r2SCAN predicts that GaLiSe2 (#33) has a Bader charge on Se of -1.00 e.